{"compound": "LiSr3Be3(BO3)3F4", "space_group": "R3m", "system": "at 300 K", "method": "r2SCAN", "upper cut-off frequency enclosing 50% of the integrated spectral thermal conductivity κ(ω) for 100 nm grains [cm⁻¹]": 69, "upper cut-off frequency enclosing 90% of the integrated spectral thermal conductivity κ(ω) for 100 nm grains [cm⁻¹]": 361}
{"compound": "paramontroseite VO2", "space_group": "Pnma", "system": "at 600 K", "method": "r2SCAN+U", "upper cut-off frequency enclosing 50% of the integrated spectral thermal conductivity κ(ω) for 100 nm grains [cm⁻¹]": 112, "upper cut-off frequency enclosing 90% of the integrated spectral thermal conductivity κ(ω) for 100 nm grains [cm⁻¹]": 301}
{"compound": "Sr2AlO3F", "space_group": "P4/nmm", "system": "at 300 K", "method": "r2SCAN", "upper cut-off frequency enclosing 50% of the integrated spectral thermal conductivity κ(ω) for 100 nm grains [cm⁻¹]": 108, "upper cut-off frequency enclosing 90% of the integrated spectral thermal conductivity κ(ω) for 100 nm grains [cm⁻¹]": 476}
{"compound": "YTiSbO6", "space_group": "P312", "system": "at 300 K", "method": "r2SCAN", "upper cut-off frequency enclosing 50% of the integrated spectral thermal conductivity κ(ω) for 100 nm grains [cm⁻¹]": 89, "upper cut-off frequency enclosing 90% of the integrated spectral thermal conductivity κ(ω) for 100 nm grains [cm⁻¹]": 228}
{"compound": "RbAg2FeV2O8", "space_group": "P-3", "system": "at 300 K", "method": "r2SCAN+U", "upper cut-off frequency enclosing 50% of the integrated spectral thermal conductivity κ(ω) for 100 nm grains [cm⁻¹]": 45, "upper cut-off frequency enclosing 90% of the integrated spectral thermal conductivity κ(ω) for 100 nm grains [cm⁻¹]": 248}
{"compound": "Mn2SnO4", "space_group": "Imma", "system": "at 600 K", "method": "r2SCAN+U", "upper cut-off frequency enclosing 50% of the integrated spectral thermal conductivity κ(ω) for 100 nm grains [cm⁻¹]": 75, "upper cut-off frequency enclosing 90% of the integrated spectral thermal conductivity κ(ω) for 100 nm grains [cm⁻¹]": 216}
{"compound": "SrPbCdO2Br2", "space_group": "Cm", "system": "at 300 K", "method": "r2SCAN", "upper cut-off frequency enclosing 50% of the integrated spectral thermal conductivity κ(ω) for 100 nm grains [cm⁻¹]": 45, "upper cut-off frequency enclosing 90% of the integrated spectral thermal conductivity κ(ω) for 100 nm grains [cm⁻¹]": 334}
{"compound": "ZrGe2O6", "space_group": "P-31m", "system": "at 300 K", "method": "r2SCAN", "upper cut-off frequency enclosing 50% of the integrated spectral thermal conductivity κ(ω) for 100 nm grains [cm⁻¹]": 128, "upper cut-off frequency enclosing 90% of the integrated spectral thermal conductivity κ(ω) for 100 nm grains [cm⁻¹]": 350}